Computed values

* Ba2SrWO6 (C2/m): HSE calculated Eg 4.31 eV
* C4H2ClN3O2 (Pna21): r²SCAN+SOC valence-band spin splitting Δv 0.00 meV, spin splitting ΔCB 0.00 meV
* Cr3Sb(PO4)6 (P1): r²SCAN+U elastic constant C11 140 GPa, elastic constant C12 14.9 GPa, elastic constant C13 43.6 GPa, elastic constant C22 141 GPa, elastic constant C23 46.6 GPa, elastic constant C33 102 GPa
* Ba2GaNbO6 (Fm-3m), excess electron self-trapped as a small polaron: r²SCAN trapping energy 0.55 eV, energy level below the conduction band minimum 1.45 eV, distortion energy E_dist 0.90 eV
* Rb3K3CrI8 (C2/m): r²SCAN+U+rVV10 magnetic moment 0.27 Bohr magnetons per atom
* lutetium gallium garnet (Ia-3d), O self-interstitial, in the growth that favours it most: r²SCAN with HSE06 band edges formation energy E_f of the defect with charge +2 for a Fermi level at the top of the valence band 1.93 eV, formation energy E_f of the defect with charge +1 for a Fermi level at the top of the valence band 2.10 eV, formation energy E_f of the defect with charge 0 for a Fermi level at the top of the valence band 3.23 eV, formation energy E_f of the defect with charge -1 for a Fermi level at the top of the valence band 6.69 eV, formation energy E_f of the defect with charge -2 for a Fermi level at the top of the valence band 9.87 eV
* CuSi23O48 (C2): r²SCAN E_form -2.87 eV per atom
* B2 TmIr, (211) face: r²SCAN surface energy γ 1.89 J m⁻²
* NaLi3(NH2)4 (I-4): r²SCAN elastic constant C11 42.9 GPa, elastic constant C12 13.3 GPa, elastic constant C13 12.7 GPa, elastic constant C33 40.6 GPa, elastic constant C44 4.5 GPa, elastic constant C66 21.0 GPa
* Li2NbF6 (P-31m): r²SCAN electron mass m* in the basal (ab) plane 25 m_e
* cubic perovskite CsYbF3, negative charge carriers (e⁻): HSE06+SOC maximum PF/τ at 300 K 2.8 ×10¹⁰ W/(m K² s), maximum PF/τ at 600 K 7.6 ×10¹⁰ W/(m K² s), maximum PF/τ at 900 K 14 ×10¹⁰ W/(m K² s)
* CuBe4O5 (P42/mmc): r²SCAN+U calculated Eg 1.89 eV
* Y3Rh (Pnma): r²SCAN worst-axis ρ0λ 33.4 ×10⁻¹⁶ Ω m², charge-current spin polarization Pj 0.0 %
* Ti3GaN (P4/mbm): r²SCAN E_form -1.10 eV per atom
* scheelite-type hafnium silicate (I41/a), (101) face, O-terminated, with Si, O, O and HfO beneath, from the bulk band edges: r²SCAN CBM depth below vacuum 3.00 eV
* NaNpW2O8 (I-4): r²SCAN convex hull distance ΔE_hull 11 meV per atom, atomization energy per atom 6.34 eV per atom, density ρ 7.77 g/cm3, ΔHf (incl. SOC) -2.639 eV per atom
* Pb3CdSe4 (Amm2), at 3 GPa: GW (G₀W₀@HSE06) (remark: doubtful) extinction coefficient at 589 nm 0.941
* Ti6In2O (Fm-3m): GGA-PBEsol Hill-averaged shear modulus GH 48.38 GPa, E_VRH 130.0 GPa, elastic stiffness coefficient c11 161.8 GPa, elastic stiffness coefficient c12 126.8 GPa, elastic stiffness coefficient c44 92.79 GPa, ν (Hill average) 0.344
* Zr4Ti4CdAg3 (I4mm), on the lattice of Zr4Ti4CuAg3: r²SCAN+SOC density of states N(E) averaged over approximately EF ± 0.4 eV 0.785 states/eV per atom
* RuAsPo (P21/c): r²SCAN convex hull distance ΔE_hull 0.0 meV per atom, atomization energy per atom 4.09 eV per atom, density ρ 10.04 g/cm3, ΔHf (incl. SOC) -0.243 eV per atom
* Li2In2Te3Se (C2): HSE calculated min. direct gap 2.25 eV, calculated fundamental gap including spin–orbit effects 2.04 eV, calculated Eg^dir (with SOC) 2.04 eV
* Ba3Cr2S6 (R-3c): r²SCAN electron band mass 2.10 m_e
* HgZn2Te3 (P3m1): DFT-LDA lowest zone-center optical phonon frequency (negative if imaginary) 24.54 1/cm
* lithium cerium tetraphosphate (C2/c): r²SCAN+U shortest P–O bond length 1.49 angstrom, shortest Li–O bond length 1.94 angstrom, shortest Ce–O bond length 2.40 angstrom